Calculated properties

lanthanum ruthenium copper carbide LaRu2Cu2C [P4/mmm] by r2SCAN-L (remark: doubtful: it includes the strain energy of another functional's geometry) -> formation enthalpy -0.1 eV per atom
trigonal MgBe2N2(0001)/hexagonal CuI(0001)B heterostructure, fit 2 by r2SCAN+rVV10 with HSE06 band edges -> valence band step from the substrate to the film -0.184 eV, conduction band step from the substrate to the film 2.65 eV
PdPt2Zn3 [P4/mmm] by r2SCAN meta-GGA -> phonon energy ħω below which 50% of the resistivity ρ(77 K) arises 11 meV
potassium lithium lead chloride KLiPbCl6 [P312] by r2SCAN+rVV10 -> average QTAIM atomic volume of K 21.7 Å³, average QTAIM atomic volume of Li 3.6 Å³, average QTAIM atomic volume of Pb 16.5 Å³, average QTAIM atomic volume of Cl 34.0 Å³